{"compound": "BaAl", "space_group": "R-3m, #166", "method": "r2SCAN+rVV10", "Ba 5p electron count per atom (filled states)": 6.0, "barium 5p band centre (filled states only, Fermi level at zero) [eV]": -14.26, "Al 3p electron count per atom (filled states)": 2.8, "aluminum 3p band centre (filled states only, Fermi level at zero) [eV]": -1.77}
{"compound": "CsSrMn2I8", "space_group": "P-3", "method": "r2SCAN+U+rVV10", "DOS at EF with SOC [per eV per atom]": 0.55}